[r2SCAN with HSE06 band edges] Lu2Mo3O12 (Pbcn), F on O's site, site 8d at 0.24 0.32 0.48 (remark: further charges may be stable): E_ZPL (hole capture, initial charge 0) = 4.07 eV, lattice relaxation energy for hole capture by the 0 charge state = 1.42 eV, average phonon energy ⟨ħω⟩ for hole trapping at a defect of charge 0 = 68 meV, crossing-point barrier for nonradiative multiphonon hole capture by the center in charge state 0 = 1.24 eV, photoluminescence peak energy for radiative recombination of a valence-band hole with the defect in charge state 0 = 2.65 eV, emission bandwidth at room temperature for hole capture by a center of charge 0 = 0.78 eV
[LDA] orthorhombic ordered Zr₀.₇₅Ti₀.₂₅O₂ (Cmmm): calculated minimum direct band gap = 2.554 eV
[r²SCAN] monoclinic CuNb₂Te₄ (Pm): mean Bader charge on copper atoms = 0.21 e, mean Bader charge on niobium atoms = 1.09 e, mean Bader charge on tellurium atoms = -0.60 e
[r2SCAN, from the Fermi surface] rhombohedral KBa₂SrTi₂Ta₂O₁₂ (R-3m): average plasma frequency ω_p = 1.74 eV